Simulation summary

hexagonal YPd2Tl3 (space group P6/mmm, no. 191) by DFT-HSE06 (remark: without LO-TO splitting) → highest-frequency Γ mode without LO–TO splitting 183 cm^-1
tetragonal sodium zinc arsenate (NaZnAsO4) (space group I-4, no. 82) by DFT-PBEsol (remark: without LO-TO splitting) → highest-frequency Γ mode without LO–TO splitting 809 cm^-1
orthorhombic In5NSb4 (space group Cmmm, no. 65) by PET-OMAD-S (machine-learned potential) (remark: without LO-TO splitting) → highest-frequency Γ mode without LO–TO splitting 359 cm^-1
tetragonal Gd2Pd2O5 (space group P42/m, no. 84) by DFT-r2SCAN (remark: without LO-TO splitting) → highest-frequency Γ mode without LO–TO splitting 604 cm^-1
monoclinic Ca2LaNbO6 (space group C2/m, no. 12) by DFT-r2SCAN (remark: without LO-TO splitting) → highest-frequency Γ mode without LO–TO splitting 754 cm^-1
CdPbSSe (space group P3m1), on the lattice of CdHgSSe by DFT-r2SCAN (remark: without LO-TO splitting) → highest-frequency Γ mode without LO–TO splitting 320 cm^-1
tetragonal K2MnV2O7 (space group P-421m, no. 113) by r2SCAN+U (remark: without LO-TO splitting) → highest-frequency Γ mode without LO–TO splitting 928 cm^-1
MnFe3 (space group Pm-3m) by MACE-MPA-0 (machine-learned potential) (remark: without LO-TO splitting) → highest-frequency Γ mode without LO–TO splitting 162 cm^-1
Sr2CaCo3Si6 (space group C2/m) by DFT-r2SCAN (remark: without LO-TO splitting) → highest-frequency Γ mode without LO–TO splitting 393 cm^-1
tetragonal BaGa4 (space group I4/mmm, no. 139) by DFT-r2SCAN (remark: without LO-TO splitting) → highest-frequency Γ mode without LO–TO splitting 191 cm^-1
cubic SrLaAuGa (space group F-43m, no. 216), using the CaLaAuGa cell parameters by DFT-HSE06 (remark: without LO-TO splitting) → highest-frequency Γ mode without LO–TO splitting 144 cm^-1
tetragonal CuAl3P2Se2 (space group P-4m2, no. 115) by vdW-DF-cx (remark: without LO-TO splitting) → highest-frequency Γ mode without LO–TO splitting 449 cm^-1